* Cl8 In2 Mn3 in No. 12: r2SCAN+U+rVV10 net spin moment 0.00 Bohr magnetons per atom
* O8 P2 Pt1 Rb1 in No. 147: DFT-r2SCAN Pt atomic magnetic moment μ(Pt) 0.23 μB
* weberite-type La₃TaO₇: DFT-PBEsol lowest optical phonon frequency at Γ (imaginary shown as negative) -31.04 cm-1, mean clamped-ion dielectric constant 4.918, orientationally averaged refractive index in the long-wavelength limit 2.218
* cubic SiC₂N₄(111) on cubic ZrO₂(111): r2SCAN+rVV10 shortest interfacial contact distance 1.62 Å
* K1 P2 S6 Sm1 in No. 4: DFT-r2SCAN (remark: signs depend on the cell's orientation) second-order NLO tensor element d22 -6.19 pm/V, second-order NLO tensor element d16 -1.74 pm/V, second-order NLO tensor element d14 0.85 pm/V, second-order NLO tensor element d23 0.69 pm/V
* LaMg2InGa in I4mm: DFT-r2SCAN unsigned quadrupole coupling constant (QCC) of Mg 3.42 MHz, frequency of the uppermost Mg NQR line 1.01 MHz, zz component of the In electric-field-gradient tensor in its principal axis system -0.16 ×10²¹ V/m², EFG asymmetry parameter η at the In site 0.00, unsigned quadrupole coupling constant (QCC) of In 3.02 MHz, frequency of the uppermost In NQR line 0.503 MHz
* Au2 Pt1 Zn8 in No. 12: DFT-r2SCAN product of resistivity and electron mean free path along the least favourable axis 13.2 ×10⁻¹⁶ Ω m²
* C1 Lu1 Rh3 in No. 221: DFT-r2SCAN (remark: metallic, and in good metals electrons carry most of the heat) Pugh's ratio B/G 2.47, vl 5.41 km/s, transverse elastic wave velocity vt 2.77 km/s, Debye sound velocity vD 3.10 km/s, characteristic Debye temperature Θ 384 K, amorphous limit of the lattice thermal conductivity 1.1 W m-1 K-1
* Br1 Cl1 V1 in No. 156: r2SCAN+U+rVV10 zz component of the V electric-field-gradient tensor in its principal axis system -0.151 ×10²¹ V/m², EFG asymmetry parameter η at the V site 0.51, unsigned quadrupole coupling constant (QCC) of V 0.190 MHz, frequency of the uppermost V NQR line 0.040 MHz, zz component of the Br electric-field-gradient tensor in its principal axis system -0.79 ×10²¹ V/m², EFG asymmetry parameter η at the Br site 0.96
* Bi1 O6 Pd1 Sn1 in No. 163: DFT-r2SCAN (remark: metallic, and in good metals electrons carry most of the heat) Pugh's ratio B/G 2.09, vl 5.61 km/s, transverse elastic wave velocity vt 3.03 km/s, Debye sound velocity vD 3.38 km/s, characteristic Debye temperature Θ 433 K, amorphous limit of the lattice thermal conductivity 1.2 W m-1 K-1
* Fe15 O16 in No. 1: r2SCAN+U shifted to the HSE06 gap refractive index at 589 nm at 36° to the c axis 1.80, RI at 589 nm (vibration direction 22° from b) 2.14, refractive index n at 30° from [100] (λ = 589 nm) 2.40
* Ga1 Lu2 O7 Sb1 in No. 74: DFT-r2SCAN energy above the ground-state hull 12 meV per atom, atomization energy per atom 5.86 eV atom⁻¹, density ρ 8.45 g/cm³, SOC-corrected formation energy -2.770 eV atom⁻¹
* ordered Na₂.₅Li₀.₅NiCO₇P in No. 6: r2SCAN+U shifted to the HSE06 gap refractive index in the long-wavelength limit 1.59, ε_inf 2.54, RI at 589 nm 1.61, long-wavelength birefringence 0.080, birefringence (λ = 589 nm) 0.084, Abbe number 59
* Sr3In2P4 in Pnnm, P on In's site: r2SCAN+rVV10 with HSE06 band edges (remark: further charges may be stable) zero-phonon line (ZPL) for hole capture at q = -2 1.07 eV, structural relaxation energy after a defect of charge -2 captures a hole 0.39 eV, ⟨ħω⟩ (h⁺ capture, initial q = -2) 22 meV, classical activation energy for non-radiative capture of a hole by the defect with charge -2 0.30 eV, peak emission energy Eem for hole capture at charge -2 (if radiative) 0.68 eV, emission linewidth at 300 K for hole capture by the -2 charge state 0.34 eV
* Fe2Ni3Pd2 in C2/m: DFT-r2SCAN product of resistivity and electron mean free path along the least favourable axis 14.6 ×10⁻¹⁶ Ω m², spin polarization of the current 73 %
* Ni1 Sb1 Sm1 in No. 216: DFT-r2SCAN ΔHf -0.98 eV atom⁻¹
* KF·2H2O in Pmc21: r2SCAN+rVV10 elastic stiffness C44 13.0 GPa, elastic stiffness C55 4.7 GPa, elastic stiffness C66 9.6 GPa
* Hf1 Mn1 O6 Sr2 in No. 12, at T = 600 K: r2SCAN+U size of cubic forces relative to harmonic forces in per cent for classical thermal motion 19, percentage contribution of four-phonon processes to the scattering of heat-carrying phonons 25, wave-like tunneling share of κL in percent 27
* N2 S3 Sm4 in No. 12, at T = 300 K: DFT-r2SCAN lattice thermal conductivity κL in the a direction 5.1 W m-1 K-1, lattice contribution to the b-axis thermal conductivity 11 W m-1 K-1, lattice part of the thermal conductivity along c 5.8 W m-1 K-1
* Hg3 Pb1 Te4 in No. 215: DFT-PBEsol polycrystalline longitudinal sound velocity 2.404 km/s, isotropic aggregate VS 0.747 km/s, Debye characteristic temperature from elastic data 75.74 K
* Au6 Ga2 In1 in No. 15: DFT-r2SCAN Fermi-level DOS projected onto Au 5d orbitals (per eV per Au atom) 0.077, Fermi-level DOS projected onto In 5s orbitals (per eV per In atom) 0.10, Fermi-level DOS projected onto In 5p orbitals (per eV per In atom) 0.32, Fermi-level DOS projected onto Ga 4s orbitals (per eV per Ga atom) 0.11, Fermi-level DOS projected onto Ga 4p orbitals (per eV per Ga atom) 0.33
* Bi2 Cl1 Er1 O4 in No. 123, at T = 600 K: DFT-r2SCAN size of cubic forces relative to harmonic forces in per cent for classical thermal motion 21, percentage contribution of four-phonon processes to the scattering of heat-carrying phonons 12, wave-like tunneling share of κL in percent 11
* Fe2 O6 Sn1 Tl1 in No. 1: r2SCAN+U Sn 5s electron count per atom (filled states) 0.7, centre of gravity of the occupied Sn 5s states with respect to the Fermi energy -7.91 eV, Sn 5p electron count per atom (filled states) 0.9, centre of gravity of the occupied Sn 5p states with respect to the Fermi energy -5.49 eV, O 2p electron count per atom (filled states) 5.1, centre of gravity of the occupied O 2p states with respect to the Fermi energy -4.14 eV
* Ba1 Ge2 Mg2 in No. 129: DFT-r2SCAN Ba 5p electron count per atom (filled states) 6.0, centre of gravity of the occupied Ba 5p states with respect to the Fermi energy -13.49 eV, Ge 4s electron count per atom (filled states) 1.7, centre of gravity of the occupied Ge 4s states with respect to the Fermi energy -7.96 eV, Ge 4p electron count per atom (filled states) 4.0, centre of gravity of the occupied Ge 4p states with respect to the Fermi energy -1.77 eV